{"formula": "monoclinic Al1 N3 Sc1 Y1", "sg": "Cc", "xc": "PET-OMAD-S (machine-learned potential)", "unit cell volume (24 atoms) [Å³]": 324.2}
{"formula": "Mg2Ga2S5", "sg": "P-3m1", "xc": "vdW-DF3-opt2", "unit cell volume (9 atoms) [Å³]": 181.0, "volume per atom [Å³]": 20.11}
{"formula": "orthorhombic Ag1 Pd5 Y2", "sg": "Pbam", "xc": "DFT (r2SCAN)", "unit cell volume (16 atoms) [Å³]": 279.4}
{"formula": "tetragonal Co2 Fe1 Mn1", "sg": "I-4m2", "xc": "PET-OMat-S (machine-learned potential)", "remark": "not the ground state", "unit cell volume [Å³]": 87.20, "number of formula units Z": 2}
{"formula": "monoclinic Al2 Nb1 O8 Ta1", "sg": "Cm", "xc": "SevenNet-l3i5+D3(BJ) (machine-learned potential)", "unit cell volume [Å³]": 287.7, "number of formula units Z": 2}
{"formula": "La3AsS3", "sg": "P21/m", "xc": "DFT (r2SCAN)", "unit cell volume (Z = 2) [Å³]": 408.7}
{"formula": "tetragonal Nb1 Ta2", "sg": "I4/mmm", "xc": "PET-MAD-S 1.6 (machine-learned potential)", "unit cell volume (Z = 2) [Å³]": 109.2, "volume per atom [Å³]": 18.20}
{"formula": "BaZn2Si2", "sg": "I4/mmm", "xc": "DFT-PBEsol", "unit cell volume (Z = 2) [Å³]": 197.5}
{"formula": "CdAl2SeTe3", "sg": "P1", "xc": "r²SCAN+D3(BJ)-ATM", "unit cell volume (7 atoms) [Å³]": 215.0}
{"formula": "Ni5(PO4)4", "sg": "P-1", "xc": "r²SCAN+U", "unit cell volume (25 atoms) [Å³]": 286.0}
{"formula": "orthorhombic Ga1 N6 Sc5", "sg": "Pmmm", "xc": "SevenNet-0 (machine-learned potential)", "unit cell volume (12 atoms) [Å³]": 134.1}
{"formula": "rhombohedral B6 Ta1 W2", "sg": "R-3m", "xc": "MS-PBEl", "unit cell volume (hexagonal axes, 27 atoms) [Å³]": 241.0, "volume per atom [Å³]": 8.925}